Simulation summary

Calculations on tetragonal intermetallic ScIrGa<sub>4</sub>Al [No. 123] with r²SCAN yield an elastic constant C<sub>11</sub> of 198 GPa, an elastic constant C<sub>12</sub> of 39.6 GPa, an elastic constant C<sub>13</sub> of 83.7 GPa, an elastic constant C<sub>33</sub> of 183 GPa, an elastic constant C<sub>44</sub> of 56.2 GPa and an elastic constant C<sub>66</sub> of 30.7 GPa.
Calculations on hexagonal intermetallic Mg<sub>10</sub>Ag<sub>3</sub>Ga<sub>3</sub> [No. 189] with r²SCAN yield an elastic constant C<sub>11</sub> of 103 GPa, an elastic constant C<sub>12</sub> of 38.6 GPa, an elastic constant C<sub>13</sub> of 23.5 GPa, an elastic constant C<sub>33</sub> of 91.3 GPa and an elastic constant C<sub>44</sub> of 28.7 GPa.
With r²SCAN, we obtain for NASICON-type Ti<sub>2</sub>(PO<sub>4</sub>)<sub>3</sub> an elastic constant C<sub>11</sub> of 213 GPa, an elastic constant C<sub>12</sub> of 109 GPa, an elastic constant C<sub>13</sub> of 77.3 GPa, an elastic constant C<sub>33</sub> of 79.5 GPa, an elastic constant C<sub>44</sub> of 56.1 GPa and an elastic constant C<sub>14</sub> of -8.2 GPa.
Calculations on tetragonal intermetallic Pt<sub>5</sub>Au [No. 123] with r²SCAN yield an elastic constant C<sub>11</sub> of 313 GPa, an elastic constant C<sub>12</sub> of 201 GPa, an elastic constant C<sub>13</sub> of 217 GPa, an elastic constant C<sub>33</sub> of 284 GPa and an elastic constant C<sub>66</sub> of 33.1 GPa.